Computed values

When orthorhombic Ta4W3Rh (Pmmm) is calculated with r2SCAN, the Ta 5d contribution to N(E_F) in states per eV per Ta atom is 0.36, the W 5d contribution to N(E_F) in states per eV per W atom is 0.59 and the Rh 4d contribution to N(E_F) in states per eV per Rh atom is 0.49.
We ran r2SCAN on tetragonal Sr2YRh4Sb3 (P-4m2) and found that its Sr 4d contribution to N(E_F) in states per eV per Sr atom is 0.33, its Y 4d contribution to N(E_F) in states per eV per Y atom is 0.40, its Rh 4d contribution to N(E_F) in states per eV per Rh atom is 0.53, its Sb 5s contribution to N(E_F) in states per eV per Sb atom is 0.023 and its Sb 5p contribution to N(E_F) in states per eV per Sb atom is 0.36.
When trigonal Hf3AlCN (P-3m1) is calculated with r2SCAN, the Hf 5d contribution to N(E_F) in states per eV per Hf atom is 0.53, the Al 3p contribution to N(E_F) in states per eV per Al atom is 0.14, the C 2p contribution to N(E_F) in states per eV per C atom is 0.047 and the N 2p contribution to N(E_F) in states per eV per N atom is 0.090.
When FePd14Pt (Amm2) is calculated with r2SCAN, the Fe 3d contribution to N(E_F) in states per eV per Fe atom is 0.42, the Pd 4d contribution to N(E_F) in states per eV per Pd atom is 1.03 and the Pt 5d contribution to N(E_F) in states per eV per Pt atom is 0.96.